Crystal  Space group  Case  Method  Remark  Result  experiment
HfPS  Immm  -  DFT-r2SCAN  -  mean Hf Bader volume 12.2 Å^3; mean P Bader volume 20.2 Å^3; mean S Bader volume 20.6 Å^3  -
ZrBr$_3$  P6$_3$/mcm  -  r2SCAN+rVV10  -  second-order elastic constant C$_{11}$ 23.9 GPa; second-order elastic constant C$_{12}$ 6.0 GPa; second-order elastic constant C$_{13}$ 5.7 GPa; second-order elastic constant C$_{33}$ 87.7 GPa; second-order elastic constant C$_{44}$ 7.8 GPa  -
CaRh$_2$GaSi  I4mm  (100) surface plane, slab thickness = 6.2 Å  DFT-r2SCAN  -  DOS near E$_F$ (about ±0.2 eV) 0.640 states/eV per atom  -
MgBi$_2$O$_6$  P$\bar{3}$1m  -  MACE-MPA-0 (machine-learned potential)  without LO-TO splitting  highest-frequency Γ mode without LO–TO splitting 533 cm-1  -
BaTaS3  P63/mmc  -  DFT-r2SCAN  -  shortest Ta–S bond length 2.48 Å; shortest Ba–S bond length 3.46 Å  -
C$_9$H$_{13}$NO$_2$S  P2$_1$  -  r2SCAN+rVV10  -  second-order elastic constant C$_{11}$ 17.6 GPa; second-order elastic constant C$_{12}$ 12.0 GPa; second-order elastic constant C$_{13}$ 8.3 GPa; second-order elastic constant C$_{22}$ 19.9 GPa; second-order elastic constant C$_{23}$ 5.3 GPa; second-order elastic constant C$_{33}$ 28.7 GPa  -
Pd$_7$AuAs$_2$  I4/mmm  -  DFT-r2SCAN  -  Im ε$_{inter}$ at ħω = 3 eV 12; Im ε$_{inter}$ at ħω = 5 eV 5.2  -
a-Sc$_2$Ti$_2$O$_7$–AlGaAs$_2$ interface  -  -  r2SCAN with hybrid band edges  a learned potential made the glass; this method failed its lab check  conduction band lineup (Sc$_2$Ti$_2$O$_7$ measured from AlGaAs$_2$) 0.323 eV; valence band lineup (AlGaAs$_2$ measured from Sc$_2$Ti$_2$O$_7$) 3.029 eV  -
NbPd2Cu  P4/mmm  -  DFT-PBEsol  -  net magnetization 0.20 μ_B/atom  -
Sc$_2$RuGa$_2$  C2/m  -  DFT-r2SCAN  -  resistivity–mean free path product along the worst axis 73.4 ×10⁻¹⁶ Ω m²  -
CoCrRuO6  P42nm  -  r2SCAN+U  -  Co local moment 0.03 Bohr magnetons; Cr local moment 1.94 Bohr magnetons; Ru local moment 0.48 Bohr magnetons  -
Y$_4$IrAl  F$\bar{4}$3m  -  DFT-r2SCAN  -  unscreened plasma frequency 1.27 eV; root-mean-square Fermi velocity 1.53 ×10⁵ m/s; ρ·λ 52.9 ×10⁻¹⁶ Ω m²  -
AgZnInTe$_3$  I$\bar{4}$2d  -  DFT-HSE06  -  theoretical band gap E$_g$ 1.23 eV  -
La$_2$MnGa$_{10}$  I4/mmm  -  r2SCAN + SOC  -  orbital moment μ$_L$ of La for spins parallel to the c axis -0.002 Bohr magnetons  -
ordered Hf$_{0.25}$Ti$_{0.75}$O$_2$  P$\bar{1}$  native Ti interstitial (Ti$_\text{i}$)  r2SCAN with HSE06 band edges  further charges may be stable  ZPL (h⁺ capture at q = +3) 2.39 eV; reorganization energy for hole capture by the q = +3 defect 1.01 eV; average phonon energy ⟨ħω⟩ for hole trapping at a defect of charge +3 70 meV; classical hole capture barrier (q = +3) 0.48 eV; luminescence band maximum for radiative capture of a hole by the defect with charge +3 1.39 eV  -
Hf$_2$TiBi  Cmcm  -  DFT-r2SCAN  -  formation energy -0.11 eV per atom  -
Ba2CaWO6  I4/m  Li on Ca's site  r2SCAN with HSE06 band edges  -  zero-phonon line for electron capture in charge state 0 3.42 eV; relaxation energy E$_{rel}$ (electron capture, initial charge 0) 1.43 eV; average phonon energy ⟨ħω⟩ for electron trapping at a defect of charge 0 48 meV; lower limit on the Huang–Rhys factor for electron capture by a center of charge 0 29.8; classical energy barrier to non-radiative electron capture by the defect in charge state 0 0.69 eV; emission maximum assuming radiative electron capture by a center of charge 0 1.99 eV  -
coesite (SiO$_2$)  -  +1% (010) biaxial strain, out-of-plane dimension fixed  r2SCAN+D4  -  average electronic part of the relative permittivity 2.524; directionally averaged long-wavelength refractive index 1.589  unstrained SiO2 (amorphous): electronic permittivity = 2.098 (extrapolated from visible refractive index, refractive index dispersion); unstrained SiO2 (coesite, C2/c): refractive index = 1.59 (at 589 nm, mean index)
TeO$_2$(100) [P4$_1$2$_1$2] covered by Ti$_2$InN(0001) [P6$_3$/mmc]  -  -  r2SCAN+rVV10  this method failed a lab check: work of separation  ideal work of separation 6.19 J m-2  -
HfAuIn$_2$  P4/mmm  -  DFT-r2SCAN  -  EFG asymmetry parameter η at the Hf site 0.00; indium electric field gradient (V$_{zz}$) 15.8 ×10²¹ V/m²; EFG asymmetry parameter η at the In site 0.00  -
TlNbCl$_6$  C2/c  -  r2SCAN+rVV10  -  electron density-of-states effective mass 1.7 m0; electron effective density of states (Nc) at 300 K 5.8e+19 cm^-3; gap to the next-higher conduction band 0.12 eV; effective mass of holes 5.8 m0; valence band DOS mass 14 m0; effective DOS N$_v$ (T = 300 K) 1.3e+21 cm^-3  -
SrMg$_2$Zn$_2$  I4/mmm  -  DFT-r2SCAN  -  first-neighbor distance r(Zn–Zn) 2.55 Å; shortest Mg–Zn bond length 2.85 Å; shortest Sr–Zn bond length 3.36 Å  -
IrCu$_2$Al$_3$  Cmmm  -  DFT-PBEsol  -  incompressibility 168 GPa  -
InSe(0001) [P6$_3$/mmc] covered by Co$_2$MnSi(111) [Fm$\bar{3}$m]  -  -  r2SCAN+rVV10  -  closest atomic contact across the interface 2.35 Å; interface dipole (ID) -1.14 eV  -
Ag$_5$IO$_6$  R$\bar{3}$c  -  r2SCAN shifted to the HSE06 gap  -  theoretical absorption edge offset above E$_g$ 0.36 eV; photon energy at which the direct absorption coefficient reaches 10 μm⁻¹ 2.57 eV; direct-transition absorption coefficient α(589 nm) 5.7 per μm; maximum theoretical PV efficiency for a 0.5-micrometer-thick absorber (direct absorption only) 22.9 %  -
CaNb2Al4  I4/mmm  -  DFT-r2SCAN  -  magnitude of e²qQ/h at the Nb site 14.7 MHz; highest Nb NQR frequency 2.45 MHz; aluminum electric field gradient (V$_{zz}$) -3.17 ×10²¹ V/m²; EFG asymmetry parameter η at the Al site 0.51; magnitude of e²qQ/h at the Al site 11.2 MHz; highest Al NQR frequency 3.23 MHz  -
La$_4$Ga$_3$Ge  Pmm2  -  DFT-r2SCAN  -  relative change in magnetic moment per unit volumetric strain, (dM/M)/(dV/V) 0.55; hydrostatic bulk modulus 53.0 GPa  -
In5GaAs3PSb2  P1  +2.4% biaxial strain in the (010) plane, other dimensions held  DFT-r2SCAN  -  minimum optical phonon frequency ω$_{min}$ at the Γ point (imaginary modes negative) 46.55 cm-1  -
CaMg$_3$Zn  P2$_1$/m  (010) surface plane, slab thickness = 4.3 Å  DFT-HSE06  doubtful: it includes the strain energy of another functional's geometry  surface formation energy 0.73 J m-2  -
AuSbO$_4$  C2/c  -  r2SCAN + SOC  -  valence-band spin splitting 0.00 meV; valence-band spin-splitting strength α$_v$ 0.00 eV Å; conduction-electron spin splitting 0.00 meV; spin-splitting parameter α of the conduction band 0.00 eV Å  -
MgAg5  P-62m  -  DFT-r2SCAN  -  electrical resistivity at 300 K 3.3 μΩ-cm  -
RbHfTiN3  Cmcm  -  DFT-HSE06  -  theoretical E$_g$ (direct) 2.01 eV; theoretical band-gap energy (incl. SOC) 2.01 eV; theoretical minimum direct band gap with spin-orbit coupling 2.01 eV  -